Co9FeO20 in P-1 | r2SCAN+U+rVV10 | ΔE_hull: 220 meV per atom | density: 5.02 g/cc